[r2SCAN+rVV10] hexagonal Ti(10-11) with a tetragonal BaTiO3(100) (distorted by relaxation) overlayer (remark: this method missed its lab check): optical dielectric constant of the film's bulk crystal along the film normal = 5.81